Computed values

| Formula | Symmetry | Theory | Result |
|---|---|---|---|
| Ba3NiIr2O9 | P63/mmc | r²SCAN+U | resistivity times mean free path along worst axis 155 ×10⁻¹⁶ Ω m²; spin polarisation of current -100 % |
| Rb2NaTa3O9 | P-3m1 | DD-PBE0 | calculated smallest direct gap 3.813 eV |
| elemental bismuth (Bi) | C2/m | r²SCAN+rVV10 | states at the Fermi level 0.51 per eV per atom |
| AlB2-type YbSi2(11-20) grown on rhombohedral RbLuSe2(0001) | - | r²SCAN+rVV10 | shortest distance across 3.58 Å; interface dipole 2.38 eV |